Calculated properties

tetragonal NbFeGe in #129 / DFT-r2SCAN / Bader volume averaged over Nb sites: 15.4 Å³ / Bader volume averaged over Fe sites: 11.9 Å³ / Bader volume averaged over Ge sites: 17.4 Å³
LaGaAl2 in Amm2 / DFT-r2SCAN / hyperbolic spectral bandwidth Δ(ħω): 0.00 eV / average interband dielectric loss factor ε″ over the 800–2500 nm band: 37
Hf2N2Se in P63/mmc, +0.75% biaxial strain in the (0001) plane / PET-OMat-S (machine-learned potential) / lowest optical phonon frequency at Γ (imaginary shown as negative): 52.46 cm⁻¹
rhombohedral Ba2NiAu6Ge in #166 / DFT-r2SCAN / absorption cross section per unit volume of a small sphere in water from 400 to 700 nm: 20 μm²/μm³ / absorption cross section per unit volume of a small sphere in water from 700 to 1350 nm: 7.5 μm²/μm³